Calculated properties

Compound & Symmetry & Theory & Result \\
\hline
Ge1 Pt1 Zr1 & F-43m & DFT-PBEsol & hole effective mass m$_h$* harmonically averaged over directions 0.393 m_e; Hill-averaged shear modulus G$_H$ 65.09 GPa; E$_{Hill}$ 171.9 GPa; elastic stiffness coefficient c$_{11}$ 224.8 GPa; elastic stiffness coefficient c$_{12}$ 127.2 GPa \\
Ca4Bi3Sb & Pm-3m & r²SCAN, from the optical spectrum & plasma frequency of the Drude term 3.64 eV \\